Computed values

BiNiO(AsO4) (space group P-1, #2) by r2SCAN -> incompressibility 78 GPa